DFT results

Within r2SCAN meta-GGA, Au3Cu4Zn [Immm, orthorhombic] is found to have a partial DOS of Cu 3d states at EF per eV and Cu atom of 0.11, a partial DOS of Au 5d states at EF per eV and Au atom of 0.071 and a partial DOS of Zn 3d states at EF per eV and Zn atom of 0.006.
Al2RhSc [Pnma, orthorhombic] was studied in r2SCAN meta-GGA, where its partial DOS of Sc 3d states at EF per eV and Sc atom equals 0.54, its partial DOS of Rh 4d states at EF per eV and Rh atom equals 0.24 and its partial DOS of Al 3p states at EF per eV and Al atom equals 0.20.
Within r2SCAN meta-GGA, Ni4RhSc [F-43m, cubic] is found to have a partial DOS of Sc 3d states at EF per eV and Sc atom of 0.48, a partial DOS of Ni 3d states at EF per eV and Ni atom of 0.96 and a partial DOS of Rh 4d states at EF per eV and Rh atom of 1.15.
CrMn2V [P4/mmm, tetragonal] was studied in r2SCAN meta-GGA, where its partial DOS of V 3d states at EF per eV and V atom equals 0.21, its partial DOS of Cr 3d states at EF per eV and Cr atom equals 0.37 and its partial DOS of Mn 3d states at EF per eV and Mn atom equals 0.14.
Ti4InC2Sb [P-6m2] was studied in r2SCAN meta-GGA, where its partial DOS of Ti 3d states at EF per eV and Ti atom equals 0.56, its partial DOS of In 5s states at EF per eV and In atom equals 0.021, its partial DOS of In 5p states at EF per eV and In atom equals 0.090, its partial DOS of C 2p states at EF per eV and C atom equals 0.039, its partial DOS of Sb 5s states at EF per eV and Sb atom equals 0.016 and its partial DOS of Sb 5p states at EF per eV and Sb atom equals 0.38.
HfNb2 [I4/mmm, tetragonal] was studied in r2SCAN meta-GGA, where its partial DOS of Hf 5d states at EF per eV and Hf atom equals 1.20 and its partial DOS of Nb 4d states at EF per eV and Nb atom equals 1.15.
CoCrGa2Rh4 [P4/mmm, tetragonal] was studied in r2SCAN meta-GGA, where its partial DOS of Cr 3d states at EF per eV and Cr atom equals 1.06, its partial DOS of Co 3d states at EF per eV and Co atom equals 0.21, its partial DOS of Rh 4d states at EF per eV and Rh atom equals 0.40, its partial DOS of Ga 4s states at EF per eV and Ga atom equals 0.009 and its partial DOS of Ga 4p states at EF per eV and Ga atom equals 0.080.
Within r2SCAN meta-GGA, PtRh2S4 [Fd-3m, cubic] is found to have a partial DOS of Pt 5d states at EF per eV and Pt atom of 0.84, a partial DOS of Rh 4d states at EF per eV and Rh atom of 0.49 and a partial DOS of S 3p states at EF per eV and S atom of 0.41.